Computed values

Within HSE06, a (1-10)-oriented surface of triclinic BaBi6O20P4 [P-1] (Bi-terminated, with O beneath, from the bulk band edges) is found to have a surface electron affinity (EA) of 2.2 eV.